Simulation summary

formula, space group, method, result
HfTiPd, P4/mmm, DFT (r2SCAN), unit cell volume (6 atoms) 105.6 Å³
LiSrYSe3, C2/m, r2SCAN+rVV10, unit cell volume (Z = 4) 605.5 Å³